Task: estimate the r²SCAN result for AlSiB3N3Te [P-3].
Answer: total magnetic moment 0.00 μB per formula unit

Q: What does r2SCAN+rVV10 give for BaCuN [I4/mmm]?
A: The total magnetic moment is 0.00 μB per formula unit.